a Zr3Co/CdZnTe2 (001) Schottky contact was studied in r²SCAN, where its specific interfacial energy equals -0.20 J/m².